{"compound": "Ca3Cd2As2Se2", "space_group": "R-3m, no. 166", "method": "r2SCAN, harmonic, at constant volume", "harmonic heat capacity at 298 K by r2SCAN [J/(mol K)]": 216.0}
{"compound": "TaW5Mo2", "space_group": "I4/mmm, no. 139", "method": "PBEsol+DMFT", "electronic heat capacity coefficient γ [mJ/(mol K²)]": 8.400}
{"compound": "MgRhAl5", "space_group": "P4/mmm, no. 123", "method": "DFT (r2SCAN)", "energy above hull [meV/atom]": 45, "cohesive energy [eV/atom]": 3.95, "states at Fermi level [per eV per atom]": 0.31, "unenhanced Sommerfeld coefficient [mJ/(mol K²)]": 5.04, "density [g/cm³]": 3.70}
{"compound": "Ni2PdF6", "space_group": "P42/mnm", "method": "r2SCAN+U", "isochoric heat capacity (50 K) [J/(mol K)]": 31.5, "isochoric heat capacity (100 K) [J/(mol K)]": 89.1, "isochoric heat capacity (200 K) [J/(mol K)]": 161.1, "isochoric heat capacity (298 K) [J/(mol K)]": 190.8, "isochoric heat capacity (600 K) [J/(mol K)]": 215.1, "isochoric heat capacity (1000 K) [J/(mol K)]": 221.4}
{"compound": "RbAl(NH2)4", "space_group": "P4/n", "method": "r2SCAN+rVV10", "isochoric heat capacity (50 K) [J/(mol K)]": 41, "isochoric heat capacity (100 K) [J/(mol K)]": 78, "isochoric heat capacity (200 K) [J/(mol K)]": 134, "isochoric heat capacity (298 K) [J/(mol K)]": 176, "isochoric heat capacity (600 K) [J/(mol K)]": 238, "isochoric heat capacity (1000 K) [J/(mol K)]": 273}
{"compound": "SrAu3In3", "space_group": "Pmmn, no. 59", "method": "DFT (r2SCAN)", "electrons part of heat capacity [J/(mol K)]": 1.4}
{"compound": "Sc4Mg5Hf", "space_group": "P4/mmm", "method": "DFT (r2SCAN)", "energy above hull [meV/atom]": 47, "cohesive energy [eV/atom]": 3.09, "states at Fermi level [per eV per atom]": 0.91, "unenhanced Sommerfeld coefficient [mJ/(mol K²)]": 21.5, "density [g/cm³]": 3.50, "formation energy with spin-orbit coupling [eV/atom]": 0.013}
{"compound": "full-Heusler HfRu2Sn", "method": "PBEsol+DMFT", "electronic heat capacity coefficient γ [mJ/(mol K²)]": 0.680}